First-principles data

| Formula | Symmetry | Theory | Result |
|---|---|---|---|
| MgZnSe$_2$ | P3m1 | DFT-PBEsol | cell volume V 97.13 Å³; number of formula units Z 1 |
| AuCuIn2Se4 | I-4 | DFT-r2SCAN | cell volume V 416.7 Å³; number of formula units Z 2; volume per atom 26.05 Å³ |
| Sn$_3$Ge$_6$C | R3m | GFN1-xTB (tight binding) | cell volume V (hexagonal axes, 30 atoms) 718.3 Å³; volume per atom 23.94 Å³ |
| Li$_4$BeCl$_6$ | Cc | DFT-r2SCAN | cell volume V 892.8 Å³; number of formula units Z 4 |
| Bi2InTe3 | P-3m1 | r2SCAN+rVV10 | cell volume V 1203 Å³; number of atoms in the cell 36; volume per atom 33.41 Å³ |
| Sc4Pt2CuZn | R-3m | DFT-r2SCAN | cell volume V (hexagonal axes) 422.9 Å³; number of formula units Z 3; volume per atom 17.62 Å³ |
| NaGdO$_2$ | I4$_1$/amd | DFT-PBE | cell volume V (16 atoms) 232.6 Å³ |
| TaCo$_6$Al$_5$ | Cmmm | DFT-r2SCAN | cell volume V 286.0 Å³; number of formula units Z 2 |
| LaAg$_2$In | P6$_3$/mmc | DFT-r2SCAN | cell volume V 192.6 Å³; number of formula units Z 2; volume per atom 24.08 Å³ |
| Ta$_4$CuIrAl$_4$ | Amm2 | DFT-r2SCAN | cell volume V 311.8 Å³; number of atoms in the cell 20; volume per atom 15.59 Å³ |
| tetragonal BaTiO3 | P4mm | PET-OMAD-S (machine-learned potential) | cell volume V 63.68 Å³; number of atoms in the cell 5; volume per atom 12.74 Å³ |
| Mn$_2$FeSn | F$\bar{4}$3m | r2SCAN+rVV10 | cell volume V (16 atoms) 234.8 Å³ |